CaY2O4 [Fd-3m]
functional: MACE-MPA-0+D3(BJ) (machine-learned potential)
ΔEf: -3.58 eV per atom

Ba1 Be1 O4 Si1 [Cm]
functional: DFT (PBEsol)
lowest optical-branch frequency at the BZ center (negative for an imaginary mode): 47.08 cm-1
average high-frequency dielectric constant: 3.027
static refractive index n(0) averaged over directions: 1.740